Simulation summary

Q: What does rev-vdW-DF2 give for BiSbCl8 (P2)?
A: The conventional cell volume is 297.0 Å³ and the number of formula units Z is 1.

Q: What does DFT-HSE06 give for TiMnPt₂ (I4/mmm)?
A: The unit cell volume is 121.1 Å³ and the number of formula units Z is 2.

Task: estimate the DFT (LDA) result for AlBN₂ (P4̄m2).
Answer: unit cell volume (4 atoms) 31.50 Å³

Q: What does PET-OMAD-S (machine-learned potential) give for ordered Ga₀.₆Al₀.₄As (Imm2)?
A: The unit cell volume (20 atoms) is 456.3 Å³.

Q: What does r2SCAN+rVV10 give for Rb₂Li₂US₄ (C2/m)?
A: The conventional cell volume is 438.1 Å³ and the number of formula units Z is 2.

Task: estimate the DFT-PBEsol result for copper(II) metasilicate (CuSiO₃) (R3̄).
Answer: volume of the conventional unit cell (hexagonal axes, 30 atoms) 266.6 Å³ and volume per atom 8.887 Å³

Q: What does GFN1-xTB (tight binding) give for Al3Ga5As8 (Cm)?
A: The cell volume is 739.4 Å³, the number of atoms in the cell is 32 and the volume per atom is 23.11 Å³.

Q: What does PET-OMat-S (machine-learned potential) give for Cs5CuAs2 (R-3m)?
A: The cell volume (hexagonal axes) is 973.6 Å³ and the number of formula units Z is 3.

Q: What does r2SCAN+SOC give for VPdAl2 (P4/mmm)?
A: The unit cell volume (4 atoms) is 56.68 Å³.

Task: estimate the DFT-PBE result for aragonite (calcium carbonate).
Answer: unit cell volume 233.8 Å³ and number of formula units Z 4

Task: estimate the DFT-r2SCAN result for KAuSn (C2/m).
Answer: unit cell volume 364.7 Å³ and number of atoms in the cell 12

Task: estimate the DFT-PBEsol result for WMoO6 (Amm2).
Answer: unit cell volume 223.6 Å³ and number of formula units Z 2

Task: estimate the DFT-r2SCAN result for dinickel silicide (Ni₂Si) (P6̄2m).
Answer: cell volume V (Z = 3) 96.48 Å³

Task: estimate the MACE-MPA-0 (machine-learned potential) result for Li2IrReO6 (R-3).
Answer: conventional cell volume (hexagonal axes) 309.1 Å³ and number of formula units Z 3

Task: estimate the DFT-r2SCAN result for GdNiAl₄ (Cmcm).
Answer: unit-cell volume (Z = 4) 412.3 Å³

Q: What does PET-OMat-S (machine-learned potential) give for Ta4C2SiGe (P-6m2)?
A: The unit cell volume is 112.4 Å³ and the number of formula units Z is 1.